First-principles data

HSE06 hybrid DFT run on corundum (aluminum(III) oxide), Cl(O)-Oᵢ associate (remark: the host may rearrange around Cl_O(-1)) finished: pair binding energy (n-type limit, EF = Ec, > 0 is attractive) = 0.63 eV
HSE06 hybrid DFT run on alpha-quartz SiO2 (space group P3221), Mg on Si's site next to interstitial K (remark: the host may rearrange around Mg_Si–K_i(+1); Mg_Si–K_i(+1) may not be converged; the host may rearrange around Mg_Si(+1); a lower state of Mg_Si(+1) may be missing) finished: pair binding energy (p-type limit, EF = Ev, > 0 is attractive) = 0.75 eV
HSE06 hybrid DFT run on aluminium nitride, O(N)-Nᵢ associate (remark: O_N–N_i(+3) is lower with its parts further apart; the host may rearrange around O_N–N_i(+3)) finished: pair binding energy (p-type limit, EF = Ev, > 0 is attractive) = -1.68 eV
HSE06 hybrid DFT run on monoclinic gallium sesquioxide, Cl(O)-Si(Ga) associate finished: pair binding energy (Cl(O)[1+] + Si(Ga)[1+] → (Cl(O)–Si(Ga))[2+], > 0 is attractive) = -1.16 eV
HSE06 hybrid DFT run on monoclinic hafnium(IV) oxide, C(O)-S(O) associate (remark: C_O–S_O(+4) may not be converged; a level of C_O–S_O may be missing) finished: pair binding energy (C(O)[4+] + S(O)[0] → (C(O)–S(O))[4+], > 0 is attractive) = 1.29 eV
r2SCAN meta-GGA run on hexagonal La2O3 (space group P-3m1), Ge on La's site next to N on O's site (remark: the host may rearrange around N_O(+1)) finished: pair binding energy (Ge(La)[1+] + N(O)[1+] → (Ge(La)–N(O))[2+], > 0 is attractive) = 1.18 eV
HSE06 hybrid DFT run on gallium mononitride, O(N)-Nᵢ associate (remark: the host may rearrange around O_N–N_i(+1)) finished: pair binding energy (O(N)[1+] + Nᵢ[0] → (O(N)–Nᵢ)[1+], > 0 is attractive) = 0.19 eV
HSE06 hybrid DFT run on indium gallium zinc oxide (space group P2/m), Ga(Zn)-N(O) associate, ordered mixed crystal (remark: Ga_Zn–N_O(+4) may not be converged; N_O(+5) may not be converged) finished: pair binding energy (p-type limit, EF = Ev, > 0 is attractive) = -2.92 eV